DFT results

Formula; Space group; System; Theory; Result
cubic CaSiO3 perovskite; Pm-3m, cubic; -; OFR2; calculated VBM–CBM gap 4.04 eV
KBa4LaIn4O12; Cmmm; (111) surface; r2SCAN; specific surface energy 0.81 J m-2